First-principles data

[r2SCAN] rhombohedral CuInTi4Se8 (R3m, No. 160): occupied Ti 3d band center relative to the valence band maximum = -2.17 eV, per-atom electron population of the occupied Se(4p) states = 4.7, occupied Se 4p band center relative to the valence band maximum = -3.39 eV
[r2SCAN+U] monoclinic Gd2NiPtO6 (P21/c, No. 14): net magnetization = 0.20 Bohr magnetons per atom